Computed values

## InCrSe3 (R3m)
r²SCAN+rVV10 results
cell volume V (hexagonal axes, 15 atoms): 343.5 Å³

## OsRuFe2P8 (C2/m)
DFT-PBEsol results
unit-cell volume: 321.9 Å³
number of formula units Z: 2

## orthorhombic PdSn
DFT-r2SCAN results
volume of the conventional unit cell (Z = 4): 156.2 Å³

## Co4Ag (C2)
EAM (force field) results
cell volume: 249.0 Å³
number of formula units Z: 4